DFT results

C9H8Cl3NO2 (space group P-1) / r²SCAN+rVV10 / field gradient Vzz (N): -10.4 ×10²¹ V/m² / field gradient's asymmetry (N): 0.21 / quadrupole coupling size (N): 5.12 MHz / highest NQR line (N): 4.11 MHz
W2Sc5C7 (space group Cmmm) / r2SCAN / volume: 12.6 Å³ per atom
PdPtAgTa (space group I-4m2) / r2SCAN / density: 15.48 g/cm³ / mean distance to the nearest neighbour: 2.777 Å / lattice constant a: 3.928 Å / lattice constant c: 8.209 Å / mean distance from the Ag site to its 12 nearest neighbours: 2.819 Å
Sn5As4Se (space group C2/m) / r2SCAN / volume: 24.3 Å³ per atom
NiCu2Pt6Co3 (space group C2/m) / HSE06 / density of states within about 0.4 eV of the Fermi level: 0.358 states/eV per atom / spin polarisation near the Fermi level: -21.90 % / largest spin moment on one atom: 2.339 μB / energy of mixing from CoPt2Cu and CoPt2Ni in the R-3m structure: 18.45 meV/atom
CuInSnTe4 (space group I-4) / HLE17 (remark: doubtful) / mean electron effective mass: 0.17 electron masses
TiSeF8 (space group P-1) / r²SCAN+rVV10 / calculated band gap: 5.11 eV
Fe13La3B2 (space group P6/mmm) / r2SCAN / mean Bader basin volume (La): 20.0 Å³ / mean Bader basin volume (Fe): 14.0 Å³ / mean Bader basin volume (B): 9.9 Å³
Mg2ZrNi9 (space group R-3m) / r2SCAN / mean Bader basin volume (Mg): 5.6 Å³ / mean Bader basin volume (Zr): 13.7 Å³ / mean Bader basin volume (Ni): 14.0 Å³
MgK2H4 (space group I4/mmm), strontium on the potassium site, μi fixed by the host's decomposition phases / r²SCAN with HSE06 band edges / formation energy with Fermi level at valence band top (charge +1): -2.83 eV / formation energy with Fermi level at valence band top (charge 0): 1.56 eV
MgCuZn2Se4 (space group I-42m) / HSE06 / formation energy: -0.74 eV per atom
MgBa2H2O2 (space group I4/mmm) / HSE06 / calculated least direct gap: 4.32 eV / calculated band gap with spin-orbit coupling: 4.32 eV / density: 4.72 g/cm³ / energy above competing phases: 11 meV/atom
NiPtZnAl (space group P4mm) / r2SCAN / electrons per atom (filled shells, Ni 3d): 9.0 / band centre from the Fermi level (filled shells, Ni 3d): -2.14 eV / electrons per atom (filled shells, Pt 5d): 9.2 / band centre from the Fermi level (filled shells, Pt 5d): -4.20 eV / electrons per atom (filled shells, Zn 3d): 10 / band centre from the Fermi level (filled shells, Zn 3d): -7.65 eV
WZnO3F2 (space group Cmcm), lithium on the zinc site, under the most favorable growth conditions for the defect / r²SCAN with HSE06 band edges (remark: further charges may be stable) / formation energy with Fermi level in mid gap: 0.72 eV
ZnGa2O4(100) on a Ba3In2O6(001) substrate / r²SCAN+rVV10 / work of separation: 1.53 J/m² / shortest distance across: 1.83 Å / interface dipole: 1.81 eV
RhAu2Zn (space group P4/mmm) / r2SCAN / electrons per atom (filled shells, Rh 4d): 8.6 / band centre from the Fermi level (filled shells, Rh 4d): -1.65 eV / electrons per atom (filled shells, Au 5d): 9.7 / band centre from the Fermi level (filled shells, Au 5d): -4.49 eV / electrons per atom (filled shells, Zn 3d): 10 / band centre from the Fermi level (filled shells, Zn 3d): -7.13 eV